S3 Sb1 Tl1 in Cmc21 by r2SCAN+D3(BJ) → lowest optical phonon at the zone centre (negative if imaginary) 26.57 cm⁻¹
Hf1 In1 Li1 Pd1 in F-43m by SevenNet-l3i5 (machine-learned potential) → lowest optical phonon at the zone centre (negative if imaginary) 127.0 cm⁻¹
Ag2 Au4 Cd1 Zn1 in I4/mmm, uniaxial strain ∥ [110]: +1% by DFT (r2SCAN) → lowest optical phonon at the zone centre (negative if imaginary) 50.49 cm⁻¹
I4 K2 Rb1 Tl1 in P2/m by PET-OMat-S (machine-learned potential) → lowest optical phonon at the zone centre (negative if imaginary) 23.97 cm⁻¹
thorium nitride bromide (ThNBr) in P4/nmm, -0.5% (001) biaxial strain by hybrid DFT (HSE06) (remark: doubtful: it relaxed to a cell whose proportions differ from the given one's by over 8%) → lowest optical phonon at the zone centre (negative if imaginary) 64.45 cm⁻¹
Pd3FeZn2 in P4/mmm by DFT (r2SCAN) → lowest optical phonon at the zone centre (negative if imaginary) 81.45 cm⁻¹
Au2 In1 in Fd-3m by WC → lowest optical phonon at the zone centre (negative if imaginary) -60.18 cm⁻¹
Cr2 N5 Nb2 Ru1 in Imm2 by MACE-MPA-0 (machine-learned potential) → lowest optical phonon at the zone centre (negative if imaginary) -69.53 cm⁻¹
Al4 Cd1 P4 Te1 in R3m, uniaxial strain ∥ [11-20]: -1% by SevenNet-0 (machine-learned potential) → lowest optical phonon at the zone centre (negative if imaginary) 29.01 cm⁻¹
N3 Ta2 V1 in P-62c by DFT-PBEsol → lowest optical phonon at the zone centre (negative if imaginary) 151.3 cm⁻¹
La2Pd2SiAs in P-6m2, at 2 GPa by DFT-PBEsol → lowest optical phonon at the zone centre (negative if imaginary) 16.29 cm⁻¹
L12 MnNi3 in Pm-3m, uniaxial strain ∥ [001]: -2% by hybrid DFT (HSE06) → lowest optical phonon at the zone centre (negative if imaginary) 199.1 cm⁻¹
As1 Pd1 Te1 V2 in P21/m by SevenNet-0 (machine-learned potential) → lowest optical phonon at the zone centre (negative if imaginary) 59.51 cm⁻¹
Au5 Ta1 in Cmmm by MACE-MPA-0 (machine-learned potential) (remark: doubtful: it relaxed to a cell whose proportions differ from the given one's by over 8%) → lowest optical phonon at the zone centre (negative if imaginary) 34.97 cm⁻¹
Co1 Mo1 in P4/mmm, -1% (001) biaxial strain by PET-OMat-S (machine-learned potential) → lowest optical phonon at the zone centre (negative if imaginary) 180.5 cm⁻¹
Ba2 Cu1 S3 in Immm by DFT-PBEsol → lowest optical phonon at the zone centre (negative if imaginary) 61.50 cm⁻¹